Crystal  Symmetry  Method  Result
MgFe2Pd9  P4/mmm  r²SCAN  site-resolved magnetic moment (Fe) 3.53 μ_B
NaLi2PuCl8  P-1  r2SCAN+U  site-resolved magnetic moment (Pu) 3.34 μ_B
Y5RuSi2  Pbam  r²SCAN  site-resolved magnetic moment (Ru) -0.04 μ_B
MnTi2(PO4)3  R-3c  r2SCAN+U  site-resolved magnetic moment (Mn) 4.36 μ_B; site-resolved magnetic moment (Ti) -0.37 μ_B